Within r²SCAN+U, CaMg14MnO16 in No. 123 is found to have a Ca-site V_zz of -3.76 ×10²¹ V/m², an asymmetry parameter of the electric field gradient at Ca of 0.00, a magnitude of e²qQ/h at the Ca site of 3.71 MHz, a frequency of the uppermost Ca NQR line of 0.795 MHz, a Mn-site V_zz of -0.77 ×10²¹ V/m² and an asymmetry parameter of the electric field gradient at Mn of 0.00. Within r²SCAN, NbV4W in F-43m is found to have a Nb-site V_zz of 0.00 ×10²¹ V/m², a V-site V_zz of 3.02 ×10²¹ V/m², an asymmetry parameter of the electric field gradient at V of 0.00, a magnitude of e²qQ/h at the V site of 3.79 MHz, a frequency of the uppermost V NQR line of 0.813 MHz and a W-site V_zz of 0.00 ×10²¹ V/m². Co2NiIr2 in No. 2 was studied in r²SCAN, where its Ni-site V_zz equals -0.78 ×10²¹ V/m², its magnitude of e²qQ/h at the Ni site equals 3.07 MHz and its frequency of the uppermost Ni NQR line equals 1.54 MHz. Within r²SCAN, La2FeSn4 in No. 38 is found to have a Fe-site V_zz of -1.50 ×10²¹ V/m² and an asymmetry parameter of the electric field gradient at Fe of 0.25. Within r²SCAN, Mg2MoRh5B2 in No. 127 is found to have a Mg-site V_zz of -0.22 ×10²¹ V/m², an asymmetry parameter of the electric field gradient at Mg of 0.11, a magnitude of e²qQ/h at the Mg site of 1.05 MHz, a frequency of the uppermost Mg NQR line of 0.315 MHz, a Mo-site V_zz of -10.2 ×10²¹ V/m² and an asymmetry parameter of the electric field gradient at Mo of 0.00. Rb4NpPu3O12 in No. 139 was studied in r²SCAN+U, where its Rb-site V_zz equals 1.01 ×10²¹ V/m², its asymmetry parameter of the electric field gradient at Rb equals 0.71, its magnitude of e²qQ/h at the Rb site equals 3.25 MHz and its frequency of the uppermost Rb NQR line equals 1.76 MHz. Pt9InSb2 in No. 123 was studied in r²SCAN, where its In-site V_zz equals 0.60 ×10²¹ V/m², its asymmetry parameter of the electric field gradient at In equals 0.00, its magnitude of e²qQ/h at the In site equals 11.1 MHz, its frequency of the uppermost In NQR line equals 1.85 MHz, its Sb-site V_zz equals 0.96 ×10²¹ V/m² and its asymmetry parameter of the electric field gradient at Sb equals 0.00. NiScF6 in R-3 was studied in r²SCAN+U, where its Ni-site V_zz equals 15.7 ×10²¹ V/m², its asymmetry parameter of the electric field gradient at Ni equals 0.00, its magnitude of e²qQ/h at the Ni site equals 61.4 MHz, its frequency of the uppermost Ni NQR line equals 30.7 MHz, its Sc-site V_zz equals -0.33 ×10²¹ V/m² and its asymmetry parameter of the electric field gradient at Sc equals 0.00. Ba3Pu2MoO9 in Pc was studied in r²SCAN+U, where its Mo-site V_zz equals -9.41 ×10²¹ V/m², its asymmetry parameter of the electric field gradient at Mo equals 0.09, its magnitude of e²qQ/h at the Mo site equals 5.00 MHz and its frequency of the uppermost Mo NQR line equals 1.50 MHz. Within r²SCAN+rVV10, Cs2AgCuBr4 in No. 70 is found to have a Cu-site V_zz of 1.30 ×10²¹ V/m², an asymmetry parameter of the electric field gradient at Cu of 0.19, a magnitude of e²qQ/h at the Cu site of 6.91 MHz, a frequency of the uppermost Cu NQR line of 3.47 MHz, a Br-site V_zz of 13.4 ×10²¹ V/m² and an asymmetry parameter of the electric field gradient at Br of 0.98. ThCo9Si2 in No. 141 was studied in r²SCAN, where its Th-site V_zz equals 1.12 ×10²¹ V/m², its asymmetry parameter of the electric field gradient at Th equals 0.00, its magnitude of e²qQ/h at the Th site equals 84.1 MHz, its frequency of the uppermost Th NQR line equals 25.2 MHz, its Si-site V_zz equals 2.11 ×10²¹ V/m² and its asymmetry parameter of the electric field gradient at Si equals 0.61. Within r²SCAN+U, Zn2FeSbO6 in R3 is found to have a Fe-site V_zz of 0.78 ×10²¹ V/m², an asymmetry parameter of the electric field gradient at Fe of 0.03, a Sb-site V_zz of 0.67 ×10²¹ V/m², an asymmetry parameter of the electric field gradient at Sb of 0.01, a magnitude of e²qQ/h at the Sb site of 8.77 MHz and a frequency of the uppermost Sb NQR line of 2.63 MHz. NbNi2Ir in P4/mmm was studied in r²SCAN, where its Nb-site V_zz equals 2.70 ×10²¹ V/m², its asymmetry parameter of the electric field gradient at Nb equals 0.00, its magnitude of e²qQ/h at the Nb site equals 20.9 MHz, its frequency of the uppermost Nb NQR line equals 3.48 MHz, its Ni-site V_zz equals 2.63 ×10²¹ V/m² and its asymmetry parameter of the electric field gradient at Ni equals 0.79. Ni2RhTe4 in No. 2 was studied in r²SCAN, where its Ni-site V_zz equals -5.83 ×10²¹ V/m², its asymmetry parameter of the electric field gradient at Ni equals 0.30, its magnitude of e²qQ/h at the Ni site equals 22.8 MHz, its frequency of the uppermost Ni NQR line equals 11.6 MHz, its Rh-site V_zz equals -2.57 ×10²¹ V/m² and its asymmetry parameter of the electric field gradient at Rh equals 0.26. Na2FeH2F8 in C2/m was studied in r²SCAN+U, where its Na-site V_zz equals 0.53 ×10²¹ V/m², its asymmetry parameter of the electric field gradient at Na equals 0.92, its magnitude of e²qQ/h at the Na site equals 1.32 MHz, its frequency of the uppermost Na NQR line equals 0.748 MHz, its Fe-site V_zz equals -4.22 ×10²¹ V/m² and its asymmetry parameter of the electric field gradient at Fe equals 0.07. VWMo6 in No. 123 was studied in r²SCAN, where its V-site V_zz equals 0.08 ×10²¹ V/m², its asymmetry parameter of the electric field gradient at V equals 0.00, its magnitude of e²qQ/h at the V site equals 0.095 MHz, its frequency of the uppermost V NQR line equals 0.020 MHz, its W-site V_zz equals -0.78 ×10²¹ V/m² and its asymmetry parameter of the electric field gradient at W equals 0.00.